{"compound": "Li3Ba2US6 (lithium barium uranium sulfide)", "space_group": "No. 12", "method": "r2SCAN+rVV10", "principal EFG component Vzz at the Ba site [×10²¹ V/m²]": -6.75, "electric field gradient asymmetry η at the barium nucleus": 0.88, "magnitude of the Ba quadrupole coupling constant [MHz]": 38.5, "highest nuclear quadrupole resonance frequency of barium [MHz]": 21.6}
{"compound": "NaTl2CeBr6 (sodium thallium cerium bromide)", "space_group": "No. 14", "method": "r2SCAN+U", "principal EFG component Vzz at the Na site [×10²¹ V/m²]": 0.152, "electric field gradient asymmetry η at the sodium nucleus": 0.58, "magnitude of the Na quadrupole coupling constant [MHz]": 0.383, "highest nuclear quadrupole resonance frequency of sodium [MHz]": 0.202, "principal EFG component Vzz at the Tl site [×10²¹ V/m²]": -4.22, "electric field gradient asymmetry η at the thallium nucleus": 0.78}